compound, symmetry, case, method, remark, formation energy ΔE_f with the Fermi level at the center of the bandgap [eV]
dolomite CaMg(CO₃)₂, -, "interstitial H atom, in the growth limit that most favours this defect", r2SCAN with HSE06 band edges, further charges may be stable, 1.99
TiFeIrAl, F-43m, "B on Al's site, in the growth that favours it most", r2SCAN with HSE06 band edges, -, 2.89
BaMgAsF, P4/nmm, "antisite Ba on the Mg sublattice, in the growth limit that most favours this defect", r2SCAN with HSE06 band edges, -, 2.65
RuMo₂Se₄, P-1, "Br-for-Se substitution, 2i site, fractional coordinates 0.28, 0.79, 0.78, growth regime where this defect forms most readily", r2SCAN with HSE06 band edges, -, 0.43
GaS, R-3m, "F-for-S substitution, in the growth limit that most favours this defect", r2SCAN+rVV10 with HSE06 band edges, further charges may be stable, 1.69
BiSb₇Te₁₂, C2/m, "interstitial H atom, in the growth limit that most favours this defect", r2SCAN+rVV10 with HSE06 band edges, -, 1.75
Rb₅LiO₂Te, P4/mmm, "vacant O site, in the growth limit that most favours this defect", r2SCAN+rVV10 with HSE06 band edges, further charges may be stable, 0.36
pyrochlore Sc₂Si₂O₇, -, "Si self-interstitial, in the growth limit that most favours this defect", r2SCAN with HSE06 band edges, further charges may be stable, 3.35
Sr2LaGaO5, Fmmm, "Ga on La's site, in the growth that favours it most", r2SCAN with HSE06 band edges, -, 1.60
zincblende CdSe, F-43m, "Ag-for-Cd substitution, in the growth limit that most favours this defect", r2SCAN+rVV10 with HSE06 band edges, further charges may be stable, 0.68
Cs₂Ac₂ZrSe₆, C2/m, "Mg-for-Ac substitution, in the growth limit that most favours this defect", r2SCAN+rVV10 with HSE06 band edges, -, 0.68
Cs₃Y(PO₄)₂, P2₁, "Cl-for-O substitution, lattice site 2a (0.43 0.32 0.99), growth environment most favourable for its incorporation", r2SCAN with HSE06 band edges, -, 1.78
Ca₅SeS₄, C2/m, "antisite S on the Se sublattice, in the growth limit that most favours this defect", r2SCAN with HSE06 band edges, -, -0.05
roquesite (CuInS₂), -, "Mg-for-In substitution, in the growth limit that most favours this defect", r2SCAN with HSE06 band edges, -, 0.31
CuHgSeBr, Pmma, "O-for-Br substitution, 2e (0.25, 0, 0.49), μ_i from equilibrium with the host's decomposition phases", r2SCAN+rVV10 with HSE06 band edges, further charges may be stable, 1.30
Cu2HfTe2S, C2/m, "N on S's site, in the growth that favours it most", r2SCAN with HSE06 band edges, -, 2.41
orthorhombic CaGeO₃ perovskite, -, "Cl-for-O substitution, Wyckoff 4c, x = 0.49, y = 0.25, z = 0.57, in the chemical potential limit that most favors the defect", r2SCAN with HSE06 band edges, further charges may be stable, 2.58
Sr3O(CO4), I4/mcm, "Y on Sr's site, site 8h at 0.18 0.68 0, in the growth that favours it most", r2SCAN with HSE06 band edges, -, 1.49
2H-SnS₂, -, "P-for-S substitution, in the growth limit that most favours this defect", r2SCAN+rVV10 with HSE06 band edges, further charges may be stable, 1.79
SrCuSbOSe₂, P2₁/m, "vacant Cu site, in the growth limit that most favours this defect", r2SCAN with HSE06 band edges, -, -0.19
SrCaP₂, P-62m, "Si-for-P substitution, 2e site at (0, 0, 0.19), most favorable growth conditions for the defect", r2SCAN+rVV10 with HSE06 band edges, -, 2.32
scheelite-type CaMoO₄, I4₁/a, "vacant O site, in the growth limit that most favours this defect", r2SCAN with HSE06 band edges, further charges may be stable, 0.84
molybdenite (MoS₂), P6₃/mmc, "antisite S on the Mo sublattice, in the growth limit that most favours this defect", r2SCAN+rVV10 with HSE06 band edges, "The perfect crystal gains by a distortion that a defect or a carrier set off in another calculation, so it is probably unstable at 0 K, and these numbers are for the undistorted form", 3.44
CuGaTeS, Cc, "S vacancy, in the growth that favours it most", r2SCAN with HSE06 band edges, -, 1.70